{"compound": "Mg2TlAl2", "space_group": "P2/m", "method": "PET-MAD-S 1.6 (machine-learned potential)", "Hill-averaged shear modulus GH [GPa]": 14.94, "Hill-averaged Young's modulus [GPa]": 40.46, "ν (Hill average)": 0.354, "polycrystalline P-wave velocity [km s⁻¹]": 3.667, "transverse elastic wave velocity in the polycrystal [km s⁻¹]": 1.745, "Debye temperature from elastic constants [K]": 212.6}
{"compound": "Mg2Zr2Ag", "space_group": "I4/mmm", "method": "r²SCAN", "K0 [GPa]": 70}
{"compound": "Cu2InBi2Se2O4", "space_group": "I4/mmm", "system": "Fe_Bi center, 1-in-8 replacement", "method": "rVV10", "DOS within ~0.4 eV of EF [states/eV per atom]": 0.282, "spin polarization near the Fermi level [%]": -6.83, "net spin magnetic moment per cell [Bohr magnetons]": 3.081, "highest spin moment of any atom [Bohr magnetons]": 2.470}
{"compound": "Ni2Te3O8", "space_group": "C2/c", "method": "r²SCAN+U", "calculated smallest direct band-gap energy Eg,dir [eV]": 3.55}
{"compound": "Ba3Sc2ZrSO8", "space_group": "C2/m", "method": "GGA-PBEsol", "K0 [GPa]": 123}
{"compound": "Sc3In2Te6", "space_group": "C2/m", "method": "r²SCAN", "formation enthalpy [eV atom⁻¹]": -1.1}
{"compound": "EuPdH3", "space_group": "Pm-3m", "system": "(100) surface, ending in half a plane of PdH2 over EuH", "method": "r²SCAN", "vacuum work function [eV]": 4.5}
{"compound": "TlBa2NbO6", "space_group": "C2/m", "method": "HSE06", "calculated smallest direct band-gap energy Eg,dir [eV]": 3.75, "bandgap calculated with spin–orbit coupling (SOC) [eV]": 3.51}
{"compound": "TlCuMn2Cl6", "space_group": "C2/c", "method": "r²SCAN+U+rVV10", "principal EFG component Vzz at the Mn site [×10²¹ V/m²]": 2.32, "quadrupole asymmetry parameter for manganese": 0.42, "absolute value of eQV_zz/h at the manganese nucleus [MHz]": 18.5, "frequency of the uppermost Mn NQR line [MHz]": 5.39}
{"compound": "tetragonal CuMnAs (001) deposited on rhombohedral CdCN2 (01-12)", "method": "r²SCAN+rVV10", "minimum interfacial distance [Å]": 2.02, "interfacial dipole [eV]": 0.757}
{"compound": "YPd", "space_group": "Cmcm", "method": "MS-PBEl", "atomic volume [Å^3/atom]": 23}
{"compound": "K3US4", "space_group": "P2/c", "method": "r²SCAN+rVV10", "maximum integrated spin magnetization within an atomic sphere [Bohr magnetons]": 1.19}
{"compound": "Zr2ZnC", "space_group": "Cmcm", "method": "r²SCAN with the coupling to phonons", "r2SCAN electronic specific heat coefficient γ, including any spin-orbit correction [mJ/(mol K²)]": 4.54}
{"compound": "strontium hafnium sulfide", "space_group": "Pmc21", "method": "r²SCAN", "hole mass parallel to the c-axis [m_e]": 0.56, "effective mass of holes in the b direction [m_e]": 0.56, "a-axis hole mass mh,a [m_e]": 0.59}
{"compound": "La4SbNSe2", "space_group": "Cmcm", "method": "HSE06", "calculated E_gap [eV]": 0.0}
{"compound": "Pd15CuBeBi7", "space_group": "P1", "system": "compare: mixture", "method": "LDA", "LDA equilibrium volume [Å^3/atom]": 16.94, "LDA-calculated formation enthalpy ΔHf at 0 K [eV atom⁻¹]": -0.237}